DFT results

Compound, Space group, System, Functional, Atomic volume [A^3/atom]
Ni2HfSe3, P21/m, -, r2SCAN+rVV10, 20.3
monoclinic BaAuBSe3, C2/m, at 6 GPa, r²SCAN, 22.7
triclinic AsF4, P1, at 6 GPa, MACE-MPA-0+D3(BJ) (machine-learned potential), 12.2
orthorhombic LiMgAl, Fddd, -, r²SCAN, 20.6